First-principles data

r2SCAN+U shifted to the HSE06 gap run on cesium cobalt scandium fluoride (CsCoScF₆) in C2/m finished: n(0) = 1.49, high-frequency dielectric constant = 2.21, real refractive index (589 nm) = 1.50, long-wavelength refractive-index anisotropy = 0.025, birefringence value (Δn) at λ = 589 nm = 0.027, Abbe value = 72
r2SCAN shifted to the HSE06 gap run on Tl3NbBr2F6 in P-3m1 finished: photon energy at which the direct absorption coefficient reaches 1 μm⁻¹ = 3.19 eV, calculated absorption edge offset above E_g = 0.62 eV, photon energy at which the direct absorption coefficient reaches 10 μm⁻¹ = 4.17 eV, direct optical absorption coefficient α at λ = 589 nm = 0.00 per μm, ideal solar conversion efficiency of a 0.5 micron thick PV cell without phonon-assisted absorption = 2.7 %
r²SCAN run on Ti-Nb-Mo compound Ti₂Nb₃Mo₄ in P3̄m1 finished: Fermi-level DOS projected onto Ti 3d orbitals (per eV per Ti atom) = 1.10, Fermi-level DOS projected onto Nb 4d orbitals (per eV per Nb atom) = 0.72, Fermi-level DOS projected onto Mo 4d orbitals (per eV per Mo atom) = 0.91
r2SCAN+rVV10 and r2SCAN run on strontium indium phosphide (SrIn₂P₂) in R3̄m finished: wavenumber of the most intense infrared band = 260 cm-1, IR intensity of the most intense mode = 1746 km/mol, total intensity of the IR-active modes = 2617 km/mol, ω_LO,max = 320 cm-1